Computed values

Compound; Symmetry; Theory; Remark; Result
AlTaO4; C2/m; PET-OMat-S (machine-learned potential); -; unit cell volume (Z = 4) 290.1 Å³
PtBaCl6; R-3, No. 148; r2SCAN; -; unit cell volume (hexagonal axes, 24 atoms) 668.9 Å³
Hf3CdN4; Pm-3m, No. 221; r2SCAN; -; cell volume (Z = 1) 95.65 Å³
Mn3Ga2Al; Cmmm; HSE06; doubtful; "unit-cell volume 193.1 Å³; number of atoms in the cell 12"
MgAs2O6; P-421m; PBEsol; -; "unit-cell volume 178.3 Å³; number of atoms in the cell 18"
CoCuBi4O8; P4/n, No. 85; r2SCAN+U; -; cell volume (28 atoms) 429.2 Å³
ScNp3U2P6; C2/m, No. 12; r2SCAN; -; cell volume (Z = 2) 548.6 Å³
SiGe; Pmc2_1, No. 26; Tersoff (force field); -; cell volume V (12 atoms) 255.3 Å³
Ti6Si2P; P-62m; PBEsol; -; "unit cell volume (Z = 1) 134.6 Å³; volume per atom 14.95 Å³"
MoH; Fm-3m; r2SCAN; -; unit cell volume (Z = 4) 69.68 Å³
Ba2RhAgGa; P4/nmm; r2SCAN; -; "unit cell volume 324.2 Å³; number of formula units Z 2"
La2BeO4; Pnma; r2SCAN; -; "unit cell volume 427.8 Å³; number of formula units Z 4"
Ga4ZnMo; I4/mmm, No. 139; r2SCAN; -; "unit-cell volume 217.0 Å³; number of formula units Z 2"
Ni3Sb; P6_3/mmc, No. 194; PET-OMat-S (machine-learned potential); -; "unit-cell volume 103.1 Å³; number of atoms in the cell 8; volume per atom 12.88 Å³"
Ge5SnS4Se2; P-3m1; PET-OMAD-S (machine-learned potential); -; "unit cell volume (Z = 1) 246.6 Å³; volume per atom 20.55 Å³"
HgCa2Br6; R-3, No. 148; rev-vdW-DF2; -; cell volume V (hexagonal axes, Z = 3) 847.8 Å³